Calculated properties

BaScAlO4 (Imma) by SevenNet-0 (machine-learned potential) => unit-cell volume (28 atoms) 392.9 Å³
Ga4Al3As6Sb (I-4m2) by PBE+D3 => unit-cell volume 679.9 Å³, number of atoms in the cell 28, volume per atom 24.28 Å³